We ran SevenNet-0 (machine-learned potential) on monoclinic AlSn₃C₃N in #6 and found that its volume of the conventional unit cell is 121.1 Å³ and its number of atoms in the cell is 8. When 2H-BaMnO₃ in #194 is calculated with r²SCAN+U, the unit-cell volume is 137.0 Å³, the number of formula units Z is 2 and the volume per atom is 13.70 Å³. We ran DFT (r2SCAN) on VMnAs in F-43m and found that its volume of the conventional unit cell is 187.4 Å³, its number of formula units Z is 4 and its volume per atom is 15.62 Å³. We ran PET-OMat-S (machine-learned potential) on rhombohedral PbZn₆Te₇ in #160 and found that its volume of the unit cell (hexagonal axes) is 1330 Å³, its number of atoms in the cell is 42 and its volume per atom is 31.68 Å³. When rhombohedral Na₂ScInCl₆ in #146 is calculated with PET-OMat-S (machine-learned potential), the unit cell volume (hexagonal axes, 30 atoms) is 847.5 Å³. We ran DFT (r2SCAN) on rhombohedral Na₃CuNb₂Sb₂O₁₂ in #148 and found that its cell volume V (hexagonal axes, Z = 6) is 1504 Å³. When CoNiSi2 in Pmc21 is calculated with DFT (PBE), the volume of the conventional unit cell is 95.65 Å³ and the number of formula units Z is 2. When monoclinic MoFeAl₆ in #12 is calculated with EAM (force field) (remark: doubtful: it relaxed to a cell whose proportions differ from the given one's by over 8%), the unit-cell volume is 260.2 Å³, the number of atoms in the cell is 16 and the volume per atom is 16.27 Å³. We ran DFT (LDA) on rhombohedral Al₄BiAsSb₂ in #160 and found that its unit cell volume (hexagonal axes) is 657.3 Å³ and its number of atoms in the cell is 24. We ran DFT (r2SCAN) on triclinic Li₂BiIO₅ in #2 and found that its unit cell volume (Z = 8) is 967.0 Å³. We ran DFT (LDA) on hexagonal Zn₃SeC₃ in #187 and found that its volume of the unit cell (Z = 1) is 85.19 Å³. We ran DFT (r2SCAN) on tetragonal Pt₂Au in #139 and found that its unit cell volume is 95.94 Å³ and its number of formula units Z is 2. We ran DFT (PBEsol) on Zr5In2Pb in I4/mmm and found that its unit cell volume is 347.1 Å³, its number of atoms in the cell is 16 and its volume per atom is 21.69 Å³. When paolovite (Pd₂Sn) is calculated with DFT (r2SCAN), the cell volume (12 atoms) is 201.7 Å³. We ran DFT (r2SCAN) on Fe2RhPt4Cu in P4mm and found that its conventional cell volume is 112.0 Å³ and its number of atoms in the cell is 8. We ran RPBE on AlN and found that its unit cell volume is 43.13 Å³, its number of formula units Z is 2 and its volume per atom is 10.78 Å³.